Computed values

## beryllium zinc cadmium sulfide BeZn<sub>2</sub>CdS<sub>4</sub> (space group P-42m)
GGA-PBEsol results
cell volume (8 atoms): 152.4 Å³

## hafnium tin oxide Hf<sub>3</sub>SnO<sub>8</sub> (space group Pmm2)
GGA-PBEsol results
cell volume (12 atoms): 132.0 Å³

## D019 Fe3Ge (space group P63/mmc)
BEEF-vdW results
cell volume (8 atoms): 97.29 Å³

## mercury zinc cadmium telluride HgZn<sub>2</sub>CdTe<sub>4</sub> (space group Pm)
Stillinger-Weber (force field) results
cell volume: 247.8 Å³
number of atoms in the cell: 8

## InAsTe<sub>3</sub> (space group R3m)
r2SCAN+rVV10 results
cell volume (hexagonal axes): 445.8 Å³
number of atoms in the cell: 15
volume per atom: 29.72 Å³

## Zn<sub>2</sub>SeTe (space group P3m1)
PET-MAD-S 1.6 (machine-learned potential) results
cell volume: 102.5 Å³
number of formula units Z: 1
volume per atom: 25.64 Å³

## Au-In compound AuIn<sub>8</sub> (space group I4/mmm)
GGA-PBEsol results
cell volume: 433.6 Å³
number of formula units Z: 2

## ZrNbO4F (space group P2221)
HSE results
cell volume: 185.5 Å³
number of formula units Z: 2